a constant relaxation time in r²SCAN with spin-orbit coupling predicts that CaAuAs (No. 194) (temperature: 300) has a Seebeck coefficient S at 300 K and zero doping of 29 μV/K.